Simulation summary

When pyrite-type GeO2 is calculated with PET-OMat-S (machine-learned potential), the conventional cell volume (Z = 4) is 108.4 Å³.

When Pd7PbP2 in I4/mmm, tetragonal is calculated with PET-OMat-S (machine-learned potential), the volume of the unit cell is 325.4 Å³, the number of formula units Z is 2 and the volume per atom is 16.27 Å³.

We ran PET-OMAD-S (machine-learned potential) on AgIn2 in P6/mmm, hexagonal and found that its unit cell volume (Z = 1) is 67.16 Å³.

When K2MgC2O6 in R-3m, rhombohedral is calculated with PBEsol0, the unit cell volume (hexagonal axes) is 388.4 Å³ and the number of atoms in the cell is 33.

We ran r2SCAN on TiMn2 in P63/mmc, hexagonal and found that its conventional cell volume is 147.8 Å³, its number of atoms in the cell is 12 and its volume per atom is 12.32 Å³.

We ran LDA on NpRu2Si2 in I4/mmm and found that its unit cell volume (Z = 2) is 157.5 Å³ and its volume per atom is 15.75 Å³.

When CdZnO2 in Cm, monoclinic is calculated with PBE, the volume of the conventional unit cell is 350.0 Å³ and the number of formula units Z is 6.

We ran Stillinger-Weber (force field) on Cd4STeSe2 in Pc and found that its cell volume V (16 atoms) is 454.2 Å³ and its volume per atom is 28.39 Å³.

When Cu2MnIn in Fm-3m is calculated with PET-OMat-S (machine-learned potential), the unit cell volume is 236.4 Å³ and the number of formula units Z is 4.

When alpha-V2O5 in Pmmn is calculated with revTPSS, the unit cell volume is 182.1 Å³, the number of formula units Z is 2 and the volume per atom is 13.01 Å³.

We ran PBE on Ga2Te5 in I4/m, tetragonal and found that its volume of the unit cell (14 atoms) is 466.3 Å³.

We ran r2SCAN on Mg4Zn3O7 in C2/m, monoclinic and found that its unit cell volume (28 atoms) is 265.4 Å³.